Computed values

HSE06 gives PaPoO (space group P4/nmm) a computed E$_g$^dir of 0.33 eV.
r2SCAN+rVV10 shifted to the HSE06 gap predicts that Zn2P2S6 (space group C2/m) has a static index of refraction (electronic only) of 2.49, a clamped-ion dielectric permittivity ε(∞) of 6.22, a real refractive index (589 nm) of 2.61, an optical anisotropy Δn in the long-wavelength limit of 0.333, a birefringence (λ = 589 nm) of 0.393 and a V-number of 17.
r2SCAN gives Y$_2$W$_2$C$_3$ (space group C2/m) a plasma frequency of 2.90 eV, an rms electron group velocity at E$_F$ of 3.64 ×10⁵ m/s, a ρ·λ of 22.8 ×10⁻¹⁶ Ω m², an ω$_p$,min of 2.44 eV, a largest intraband plasma frequency of 3.15 eV and a ρ$_{0λ}$ along the best axis of 19.6 ×10⁻¹⁶ Ω m².
r2SCAN predicts that BaAg$_6$Se$_4$ (space group P$\bar{6}$m2) has a CIELAB lightness of 64, a CIE a* of -1, a b* value of -1 and a metric chroma C*$_{ab}$ of 2.
r2SCAN predicts that Pd$_7$SnAs$_2$Te$_2$ (space group I4/mmm) has an electric field gradient (EFG) V$_{zz}$ at tin nuclei of 3.20 ×10²¹ V/m², an asymmetry parameter η of the Sn EFG tensor of 0.00, an electric field gradient (EFG) V$_{zz}$ at arsenic nuclei of -9.00 ×10²¹ V/m², an asymmetry parameter η of the As EFG tensor of 0.00, an abs(C$_Q$) for As of 67.7 MHz and a highest pure quadrupole resonance frequency of arsenic of 33.8 MHz.
r2SCAN gives AlVO$_4$ (space group Pnc2) an elastic shear modulus of 96.8 GPa, a Young's modulus of elasticity of 252 GPa, a Poisson's coefficient ν of 0.30, a ρ of 4.27 g/cm^3, a bulk modulus B of 213 GPa and a universal anisotropy factor A$_U$ of 1.2.
r2SCAN gives Sc$_5$Mg$_2$Pt$_2$Ag (space group P4/mbm) a ⟨q$_{Bader}$⟩(Sc) of 1.40 e, a ⟨q$_{Bader}$⟩(Mg) of 0.66 e, a ⟨q$_{Bader}$⟩(Pt) of -3.09 e and a ⟨q$_{Bader}$⟩(Ag) of -2.14 e.
r2SCAN predicts that Fe$_2$Co (space group Cmcm) has an imaginary dielectric function ε$_2$ (interband only) at 3 eV of 18 and an imaginary dielectric function ε$_2$ (interband only) at 5 eV of 5.1.